First-principles data

Ba2MgFe2B2P4O18 [P1]; r2SCAN+U; electron effective mass in a direction tilted 4 degrees from the a axis: 7.5 m_e; electron effective mass in a direction tilted 3 degrees from the c axis: 22 m_e
F2 O6 P2 U1 [P-3m1, No. 164]; r2SCAN+rVV10; m_n* parallel to the (001) plane: 5.8 m_e
PdC6N4H8Cl2 [P-1, No. 2]; r2SCAN+rVV10; m_e* at 20° from [101]: 4.6 m_e; m_e* at 17° from [11−1]: 10 m_e; m_e* at 23° from [1−10]: 24 m_e
Ag2 Cu1 Fr1 Se2 [C2/m, No. 12]; r2SCAN+rVV10; m_e* along b: 0.35 m_e; m_e* at 7° from [10−1]: 0.44 m_e; m_e* at 13° from [101]: 1.2 m_e
1T-TiS2; r2SCAN+rVV10; m_n* parallel to the (001) plane: 0.53 m_e; effective mass of electrons along the crystallographic c axis: 1.3 m_e; vs observed: electron mass 1.5 m_e (C6 (CdI2 type), 9e+20 carriers per cm³, 298 K, n-type, slightly Ti-rich), electron mass 1.5 m_e (C6, single crystal, 9e+20 carriers per cm³, 298 K, n-type, Ti-rich)
Ce1 Li3 Np2 Se6 [C2/m, No. 12]; r²SCAN; electron effective mass along a: 0.36 m_e; effective mass of electrons along the ab-plane normal: 0.60 m_e; m_e* along b: 0.67 m_e
Fe3 Nb1 O14 Si2 Sr3 [P321, No. 150]; r2SCAN+U; m_n* parallel to the (001) plane: 23 m_e; effective mass of electrons along the crystallographic c axis: 7.8 m_e
Cd1 Na1 Se1 [P-1, No. 2]; r2SCAN+rVV10; m_e* at 28° from [1−10]: 0.34 m_e; m_e* at 18° from [11−1]: 0.40 m_e; m_e* at 11° from [011]: 0.64 m_e
C14H12ClNO3 [P-1, No. 2]; r2SCAN+rVV10; m_e* at 17° from [101]: 2.5 m_e; m_e* at 9° from [110]: 7.5 m_e; m_e* at 19° from [1−1−1]: 34 m_e
orthorhombic perovskite SrSnO3 [Pnma, No. 62]; r²SCAN; electron effective mass along a: 0.33 m_e; m_e* along b: 0.38 m_e; effective mass of electrons along the crystallographic c axis: 0.40 m_e
Ag1 F4 H2 [Fddd, No. 70]; r2SCAN+rVV10; electron effective mass along a: 4.7 m_e; effective mass of electrons along the crystallographic c axis: 22 m_e
CuI2Cl [P21/m]; r2SCAN+rVV10; m_e* along b: 1.0 m_e; m_e* at 13° from [101]: 2.7 m_e; effective mass of electrons in the [10−1] direction: 6.7 m_e
Ca1 O13 P3 Sb3 [P2_1/m, No. 11]; r²SCAN; m_e* along b: 0.46 m_e; m_e* at 10° from [101]: 2.6 m_e; m_e* at 6° from [10−1]: 6.1 m_e
Ba8As5H [I-4]; r2SCAN+rVV10; m_n* parallel to the (001) plane: 1.6 m_e; effective mass of electrons along the crystallographic c axis: 2.0 m_e
Sr2InTaO6 [I4/m]; r²SCAN; m_n* parallel to the (001) plane: 0.69 m_e; effective mass of electrons along the crystallographic c axis: 0.73 m_e
C12H36Br2P4Tc [I-42m, No. 121]; r2SCAN+rVV10; m_n* parallel to the (001) plane: 19 m_e; effective mass of electrons along the crystallographic c axis: 12 m_e